Al0.375Ga0.625N/GaN on ZnO(0001) by HSE06 with spin–orbit coupling (remark: this method failed a lab check: barrier for holes) -> hole barrier from the first layer into the second -0.179 eV
RhCoAl2 in P4/mmm, P4/mmm order with 33% unlike pairs by PBEsol -> magnetic moment 0.05 μB per atom
SrNbSbO6 in P-31c by r2SCAN -> electrons per atom (filled shells, O 2p) 5.0, band centre from the valence band top (filled shells, O 2p) -1.68 eV
C12H22CdN4O14 in #2 by r²SCAN+rVV10 -> electron mass (at 22° from a) 9.1 m_e, electron mass (at 10° from [1−11]) 27 m_e, electron mass (at 20° from [1−1−1]) 42 m_e
Li2O2Pd in #71 by r2SCAN -> mean phonon frequency (Li) 404 cm-1, mean phonon frequency (Pd) 190 cm-1, mean phonon frequency (O) 440 cm-1
iridium(001) on top of BaO-terminated barium stannate (001) by r²SCAN+rVV10 with HSE06 band edges (remark: the interface didn't stay intact) -> electron barrier -0.26 eV
F6OSn4 in #19 by r2SCAN -> electronic permittivity 3.42, ionic permittivity 8.87, refractive index 1.85, birefringence 0.013, reflectance below the gap 0.089, electronic polarisability 22.9 Å³ per formula unit
nickel germanide in #12 by HISS -> density of states within about 0.2 eV of the Fermi level 0.215 states/eV per atom